Within PBEsol, RhNa2O2F in P-3m1 is found to have a formation energy from the elements of -1.68 eV/atom.
Within r2SCAN, BiPbAlGaMgLi in P-1 is found to have a formation energy from the elements of -0.20 eV/atom.
As measured, AuF3 (P6122) has a formation enthalpy of -360 kJ/mol (298 K). AuF3 in P6122 was studied in r2SCAN+rVV10, where its formation energy from the elements equals -1.15 eV/atom.
Within WC, BiCa2I in P4/mmm is found to have a formation energy from the elements of -1.33 eV/atom.